DFT results

Calculations on orthorhombic perovskite HfSrO3 [No. 62] with DFT-PBE yield a net moment per formula unit of 0.00 μB. Calculations on CuGeAsTe [No. 160] with DFT-r2SCAN yield a net moment of 0.00 μB/formula unit. With DFT-r2SCAN, we obtain for Ni2Cu5O7 [No. 12] a total spin moment per formula unit of 0.00 μB. With r2SCAN+rVV10, we obtain for NiFeO3H [No. 160] a magnetic moment per formula unit of 0.00 μB.